Computed values

At the DFT-r2SCAN level, monoclinic Ba₂SrMoO₆ in C2/m shows a Fröhlich α (electrons) of 3.07, a polaron binding energy for electrons of 191 meV, a polaron mass for electrons of 2.0 m_0, an αh of 5.33, a binding energy of the hole polaron of 343 meV and a ⟨ħω_LO⟩ of 60 meV.

According to DFT-r2SCAN, orthorhombic La₂Al₂GeS₈ in Cmc2₁ has a Fröhlich α (electrons) of 2.07, a polaron binding energy for electrons of 65 meV, a polaron mass for electrons of 1.4 m_0 and a ⟨ħω_LO⟩ of 31 meV.

According to DFT-r2SCAN, GaP (gallium monophosphide) has a Fröhlich α (electrons) of 0.184, a polaron binding energy for electrons of 9.1 meV, a polaron mass for electrons of 0.33 m_0, an αh of 0.211, a binding energy of the hole polaron of 10 meV and a hole polaron effective mass of 0.45 m_0.

At the r2SCAN+rVV10 and r2SCAN level, K3TaS4 in Pnma shows a Fröhlich α (electrons) of 7.51, an αh of 5.60 and a ⟨ħω_LO⟩ of 20 meV.

At the DFT-r2SCAN level, monoclinic CuInMo₂O₈ in C2/c shows a Fröhlich α (electrons) of 1.24, a polaron binding energy for electrons of 71 meV, a polaron mass for electrons of 2.3 m_0, an αh of 1.48, a binding energy of the hole polaron of 86 meV and a ⟨ħω_LO⟩ of 56 meV.

According to DFT-r2SCAN, orthorhombic BaSr₂TiO₅ in Immm has a Fröhlich α (electrons) of 4.57, a polaron binding energy for electrons of 296 meV, an αh of 4.22, a binding energy of the hole polaron of 280 meV and a ⟨ħω_LO⟩ of 61 meV.

At the DFT-r2SCAN level, Hf(SO4)2 in Pnma shows a Fröhlich α (electrons) of 4.65, a polaron binding energy for electrons of 334 meV and a ⟨ħω_LO⟩ of 67 meV.

According to r2SCAN+rVV10 and r2SCAN, triclinic TlBi₂Cl₇ in P-1 has a Fröhlich α (electrons) of 6.77, an αh of 7.49 and a ⟨ħω_LO⟩ of 22 meV.

According to DFT-r2SCAN, Y2Cu2O2TeSe in P4mm has a Fröhlich α (electrons) of 0.993, a polaron binding energy for electrons of 35 meV, a polaron mass for electrons of 0.41 m_0, an αh of 1.64, a binding energy of the hole polaron of 58 meV and a hole polaron effective mass of 0.81 m_0.

According to DFT-r2SCAN, hexagonal Al₃BC in P6₃/mmc has a Fröhlich α (electrons) of 0.717, a polaron binding energy for electrons of 33 meV, a polaron mass for electrons of 0.30 m_0, an αh of 1.05, a binding energy of the hole polaron of 49 meV and a hole polaron effective mass of 0.76 m_0.

At the DFT-r2SCAN level, rhombohedral Mg₂GaVO₆ in R3 shows a Fröhlich α (electrons) of 3.41, a polaron binding energy for electrons of 247 meV, an αh of 4.30, a binding energy of the hole polaron of 309 meV and a ⟨ħω_LO⟩ of 70 meV.

At the DFT-r2SCAN level, cryolite-type sodium hexahydroaluminate shows a Fröhlich α (electrons) of 1.86, a polaron binding energy for electrons of 177 meV, a polaron mass for electrons of 0.64 m_0, an αh of 4.13, a binding energy of the hole polaron of 405 meV and a hole polaron effective mass of 6.3 m_0.